Simulation summary

MgPd3HgIn (P3m1) | r²SCAN | mismatch between the filled Pd d states and copper's: 0.07 eV